First-principles data

We ran r2SCAN on CsNaThF6 (space group P-3) and found that its E above hull is 0.0 meV per atom, its E_coh per atom is 5.30 eV per atom, its volumetric mass density is 5.46 g/cc and its DFT+SOC formation energy is -3.862 eV per atom.
When Pb2GaAlS5 (space group Cmc2_1) is calculated with r2SCAN, the E above hull is 50 meV per atom, the E_coh per atom is 3.84 eV per atom, the volumetric mass density is 5.51 g/cc and the DFT+SOC formation energy is -0.805 eV per atom.
When Ca2AlTaO6 (space group C2/m) is calculated with r2SCAN, the E above hull is 9 meV per atom, the E_coh per atom is 6.63 eV per atom, the volumetric mass density is 5.75 g/cc and the DFT+SOC formation energy is -3.355 eV per atom.
We ran r2SCAN on Rb2NaAl6F21 (space group C2) and found that its E above hull is 1 meV per atom, its E_coh per atom is 5.16 eV per atom and its volumetric mass density is 3.20 g/cc.
We ran r2SCAN on SrGeS2 (space group Pm) and found that its E above hull is 68 meV per atom, its E_coh per atom is 4.26 eV per atom and its volumetric mass density is 3.96 g/cc.
We ran r2SCAN+rVV10 on Tl2B2S5 (space group Cmcm) and found that its E above hull is 8 meV per atom, its E_coh per atom is 4.13 eV per atom, its volumetric mass density is 4.62 g/cc and its DFT+SOC formation energy is -0.462 eV per atom.
We ran r2SCAN on NaMg2CoH8 (space group P-3m1) and found that its E above hull is 32 meV per atom, its E_coh per atom is 2.58 eV per atom and its volumetric mass density is 1.93 g/cc.
We ran r2SCAN on LiRhSe2 (space group P-3m1) and found that its E above hull is 0.0 meV per atom, its E_coh per atom is 3.89 eV per atom and its volumetric mass density is 6.17 g/cc.